DFT results

B1 barium selenide by r2SCAN meta-GGA -> mean lattice thermal conductivity at 300 K 8.686 W/(m K), mean lattice thermal conductivity at 300 K with a single isotope of each element 8.937 W/(m K)
cadmium oxide in P6₃/m, No. 176 by PET-OMAD-S (machine-learned potential) -> mean lattice thermal conductivity at 300 K 3.110 W/(m K), lattice thermal conductivity across the c axis at 300 K 2.221 W/(m K), lattice thermal conductivity along the c axis at 300 K 4.888 W/(m K), mean lattice thermal conductivity at 300 K with a single isotope of each element 3.148 W/(m K)